Simulation summary

## monoclinic Li2Mg2US6 (space group C2/m, #12)
HSE06 results
calculated E_g (direct): 2.19 eV
calculated fundamental gap including spin–orbit effects: 1.97 eV
calculated direct band gap with SOC: 2.01 eV